Calculated properties

Crystal, Space group, Case, Method, Result
ordered BeS0.5Se0.5, I-42d, (100) in-plane biaxial strain of -3%, PBEsol+D3(BJ), hole conductivity effective mass (directional harmonic mean) 0.398 m_e; ΔE vs. the undeformed cell 14.74 meV per atom; average of the two in-plane principal stresses (tension taken as positive) -5.396 GPa
Pr2AlGe6, C2/m, "(11-1) surface, ending in half a plane of Ge over Al and, on the other side, ending in half a plane of Ge over 3 Ge", r2SCAN, average surface energy 0.92 J/m²; mean tensile surface stress averaged over in-plane directions 1.2 N/m
ThCo2Sn2, P4/nmm, "(0 0 1)-oriented surface, terminated by a half-occupied layer of Sn, with Co beneath", r2SCAN, vacuum work function 4.3 eV
TiNiGa, P-62m, "under biaxial strain of +1% in the (10-10) plane, other dimensions fixed", r2SCAN, lowest zone-center optical phonon frequency (negative if imaginary) 128.2 1/cm